Calculated properties

In2ZnGeN4 (I-42m, No. 121), carriers: electrons
functional: PBEsol, with the gap widened to HSE06's
ε∞ (scissor-corrected to the HSE06 gap): 6.5
static dielectric constant with the band gap corrected to the HSE06 value: 12.2

chalcopyrite NaPN2
functional: PBEsol, with the gap widened to HSE06's
ε∞ (scissor-corrected to the HSE06 gap): 3.6
static dielectric constant with the band gap corrected to the HSE06 value: 9.1